We ran BEEF-vdW on K2SnHfSe4 (space group Imma) (remark: doubtful: it includes the strain energy of another functional's geometry) and found that its energy difference ΔE with respect to the P2/m arrangement having 46% dissimilar-atom pairs is 15.91 meV per atom.